Calculated properties

| compound | space group | system | functional | remark | result |
|---|---|---|---|---|---|
| CuScTe2 | P2/m | - | r²SCAN+rVV10 | - | tellurium 5p occupation number per atom 4.7; Te 5p-band center vs. EF (occupied states) -3.42 eV |
| CrTaMoO6 | C2/c | - | r²SCAN+U | - | average electron effective mass 2.90 m0 |
| Y2Cu2B2CN | P4mm | - | DFT-r2SCAN | - | Y 4d partial density of states at the Fermi level per eV per Y atom 0.29; Cu 3d partial density of states at the Fermi level per eV per Cu atom 0.10; B 2p partial density of states at the Fermi level per eV per B atom 0.27; C 2p partial density of states at the Fermi level per eV per C atom 0.13; N 2p partial density of states at the Fermi level per eV per N atom 0.10 |
| zirconium tetrafluoride | P2_1/c | hole transport | r²SCAN + SOC | The holes are so heavy that they may hop rather than move in bands, which the calculation assumes | thermopower S with 1e+18 carriers/cm³ at room temperature 839 uV/K; thermopower S with 1e+19 carriers/cm³ at room temperature 641 uV/K; thermopower S with 1e+20 carriers/cm³ at room temperature 442 uV/K; thermopower S with 1e+21 carriers/cm³ at room temperature 243 uV/K |
| La2Ag3Au2 | C2/m | - | DFT-r2SCAN | - | lanthanum electric field gradient (Vzz) 3.43 ×10²¹ V/m²; asymmetry parameter of the electric field gradient at La 0.58; abs(CQ) for La 17.1 MHz; La NQR frequency ν_NQR (highest line) 3.54 MHz |
| Mg2Pb2SnS5 | R3m | +2.4% strain along [0001], no Poisson relaxation | DFT-r2SCAN | - | lowest optical-branch frequency at the BZ center (negative for an imaginary mode) 29.98 cm-1 |
| YFeSi | P4/nmm | - | DFT-r2SCAN | - | rigidity modulus 59 GPa; Young's modulus of elasticity 146 GPa |
| NiAs-type barium oxide | P6_3/mmc | - | DFT-r2SCAN | - | volume 20.5 A^3/atom |
| Li3Pb2Cl7 | Cmc2_1 | - | r²SCAN+rVV10 | - | lead electric field gradient (Vzz) -6.20 ×10²¹ V/m²; asymmetry parameter of the electric field gradient at Pb 0.80 |
| Sr2CaBN3 | P4/mmm | - | r²SCAN + SOC | - | Seebeck coefficient S (undoped, DOS scattering, 900 K) -670 uV/K |
| CsReCl6 | R-3 | - | DFT-PBEsol | - | C13 5.45 GPa; C33 25.31 GPa; C44 3.87 GPa; largest atomic spin magnetic moment 1.248 Bohr magnetons; ν_VRH 0.308; aggregate compressional wave velocity VP 2.060 km s⁻¹ |
| HfCrC | P-62m | - | DFT-r2SCAN | - | real part of the relative permittivity at 633 nm 15; ε″(633 nm) 32 |
| UC10O2N2H10Cl4 | P-1 | - | r²SCAN+rVV10 | - | me* at 3° from b 4.4 m0; electron effective mass at 21° from [101] 8.6 m0; me* (13° from a*) 14 m0 |
| alpha-gallium oxyhydroxide | - | - | DFT-r2SCAN | - | band center of the strongest IR absorption 3104 cm-1; IR intensity of the most intense mode 1941 km/mol; summed IR intensity ΣI_IR 4342 km/mol; frequency of the highest polar LO mode 3243 cm-1 |
| In2TeSe | Cm | ultrathin sheet, 1L | HSE06+D3 | - | cleaving energy 0.22 J m-2 |
| H3OBr | R3m | ultrathin sheet, 1L | r²SCAN+D3(BJ) | - | cleaving energy 0.19 J m-2 |